DFT results

DFT (r2SCAN) predicts that CsMoSbO6 [#46] has an average electron effective mass of 4.90 m_e.
DFT (r2SCAN) predicts that SrMg(SO4)2 [#148] has an average electron effective mass of 0.49 m_e.
rVV10 gives a sheet of InBiS [C2/m] (1 layer) an average electron effective mass of 0.20 m_e.
r2SCAN+rVV10 predicts that KInSiSe2S [#12] has an average electron effective mass of 1.10 m_e.